ilmenite-type NaNbO3 (space group R-3); r²SCAN; ΔHf: -2.74 eV per atom [experiment: NaNbO3 (Pbcm): formation enthalpy = -1315.9 kJ/mol, or -2.7277 eV/atom (298 K)]